Computed values

crystal & symmetry & system & functional & Sommerfeld parameter γ [mJ/(mol K²)] \\
\hline
Zr2Ti2C3 & C2/m & +4.5% shear strain between [001] and [010] & PBEsol+DMFT & 7.476 \\